| Crystal | Symmetry | Method | Cell volume [Å³] | Number of formula units Z |
|---|---|---|---|---|
| Sc₃AlN₄ | No. 11 | DFT (r2SCAN) | 171.0 | 2 |